DFT results

HSE predicts that In2Te5 (space group I4/m) (-4.5% biaxial strain in the (001) plane) (remark: without LO-TO splitting) has a highest zone-center phonon frequency of 196 cm-1.

r²SCAN gives HfRhZn3 intermetallic (space group P21/m, No. 11) a width of hyperbolic range of 0.00 eV and a mean interband ε2 from 800 to 2500 nm of 35.

r²SCAN+U gives samarium orthochromite (space group Pnma, No. 62) a formation energy of -3.20 eV/atom.

r²SCAN+rVV10 gives AlTa4Te8 (aluminum tantalum telluride) (space group F-43m, No. 216) a density of 8.49 g/cm³.

r²SCAN predicts that NaAlNb(PO4)3 (space group R3c, No. 161) has a field gradient Vzz (Na) of -1.01 ×10²¹ V/m², a field gradient's asymmetry (Na) of 0.00, a quadrupole coupling size (Na) of 2.54 MHz, a highest NQR line (Na) of 1.27 MHz, a field gradient Vzz (Al) of -0.063 ×10²¹ V/m² and a field gradient's asymmetry (Al) of 0.00.

r²SCAN+rVV10 predicts that K3PrNd2S6 (potassium praseodymium neodymium sulfide) (space group C2/m, No. 12) (remark: 4f levels left out) has an energy above hull of 0.0 meV/atom and a density of 3.71 g/cm³.

r²SCAN gives CaVF7 (calcium vanadium fluoride) (space group P21/m, No. 11) an elastic constant (C44) of 35.1 GPa, an elastic constant (C55) of 25.4 GPa, an elastic constant (C66) of 20.1 GPa, an elastic constant (C15) of 12.1 GPa, an elastic constant (C25) of -10.3 GPa and an elastic constant (C35) of 23.5 GPa.

r²SCAN predicts that SrMoW5S8 (strontium molybdenum tungsten sulfide) (space group P1, No. 1) (pressure: 10 GPa) has a density of states within about 0.4 eV of the Fermi level of 0.448 states/eV per atom.